PBE run on NaCuO2 in P4/mmm finished: unit cell volume (4 atoms) = 47.70 Å³, volume per atom = 11.92 Å³
r²SCAN+rVV10 run on Mg3P2 in P-3m1 finished: unit cell volume = 96.55 Å³, number of formula units Z = 1, volume per atom = 19.31 Å³
r2SCAN run on CaLa4O6 in C2/m finished: volume of the unit cell (22 atoms) = 391.8 Å³
r2SCAN run on Mn5Fe7Co2Ge2 in Pm finished: cell volume (16 atoms) = 193.0 Å³